According to DFT-r2SCAN, MgAu2F12 (space group C2/c) has a shortest Au–F distance of 1.88 Å and a shortest Mg–F distance of 2.01 Å.
At the DFT-r2SCAN level, KSiF₅ (space group Imm2, orthorhombic) shows a shortest Si–F distance of 1.61 Å and a shortest K–F distance of 2.66 Å.
At the r2SCAN+rVV10 level, C10H15As5Cu2FeI2 (space group P-1) shows a shortest C–H distance of 1.09 Å, a C–C nearest-neighbor distance of 1.43 Å, a shortest Fe–C distance of 2.09 Å, an As–As nearest-neighbor distance of 2.35 Å, a shortest Cu–As distance of 2.42 Å and a shortest Cu–I distance of 2.69 Å.
At the r2SCAN+rVV10 level, cyclotriborazane (B₃N₃H₁₂) shows a shortest N–H distance of 1.02 Å and a shortest H–B distance of 1.22 Å.
According to r2SCAN+U, Ba2VO4 (space group Pnma) has a shortest V–O distance of 1.78 Å and a shortest Ba–O distance of 2.58 Å.
According to DFT-r2SCAN, Sr₄N₂HBr (space group R-3m, rhombohedral) has a shortest Sr–N distance of 2.61 Å, a shortest Sr–H distance of 2.86 Å and a shortest Sr–Br distance of 3.25 Å.
According to DFT-r2SCAN, PdNi₃Y₂P₄ (space group P-4m2, tetragonal) has a shortest Ni–P distance of 2.25 Å, a shortest Pd–P distance of 2.40 Å and a shortest Y–P distance of 2.98 Å.
According to DFT-r2SCAN, AlMg₆Sr₂ (space group C2/m, monoclinic) has a shortest Mg–Al distance of 2.81 Å, a Mg–Mg nearest-neighbor distance of 2.96 Å and a shortest Sr–Mg distance of 3.52 Å.
According to r2SCAN+rVV10, Bi₂In₅Ca (space group Pbam, orthorhombic) has a shortest In–Bi distance of 3.24 Å, an In–In nearest-neighbor distance of 3.24 Å and a shortest Ca–Bi distance of 3.40 Å.
According to DFT-r2SCAN, Mg2RhIn3 (space group P63/mmc) has a shortest Rh–In distance of 2.74 Å and a shortest Mg–In distance of 3.14 Å.
According to DFT-r2SCAN, MgNiSn4 (space group I4/mcm) has a shortest Ni–Sn distance of 2.78 Å and a shortest Mg–Sn distance of 3.06 Å.
According to DFT-r2SCAN, Sr2Rh4Sn3Ge (space group P-4m2) has a shortest Rh–Ge distance of 2.59 Å, a shortest Rh–Sn distance of 2.59 Å and a shortest Sr–Sn distance of 3.44 Å.